Simulation summary

With r2SCAN+rVV10, we obtain for Cd2Zn2TeS3 [C2] a total magnetic moment of 0.00 μB/formula unit.
Calculations on IrCu$_{2}$Be$_{15}$ [Imm2, #44] with DFT-r2SCAN yield a magnetic moment of 0.00 μB per formula unit.
With r2SCAN+rVV10, we obtain for Sr$_{2}$LaY$_{2}$Se$_{4}$I$_{2}$ [R$\bar{3}$m, #166] a magnetic moment of 0.00 μB/formula unit.
Calculations on Fe$_{4}$AsP [Imma, #74] with vdW-DF2 (remark: not the ground state) yield a net moment m per formula unit of 6.36 μ_B.
With r2SCAN+rVV10, we obtain for BaCrS2Br [P4/mmm] a magnetic moment of 0.00 μB/formula unit.
Calculations on Cs$_{2}$O$_{2}$ [Immm, #71] with r2SCAN+rVV10 yield a total spin moment of 0.00 μB per formula unit.
With r2SCAN+rVV10, we obtain for Ta$_{3}$S [P4/nmm, #129] a total spin moment of 0.00 μB/formula unit.
Calculations on V$_{2}$CoB$_{6}$ [P6/mmm, #191] with DFT-PBE yield a magnetic moment per formula unit of 0.00 μB.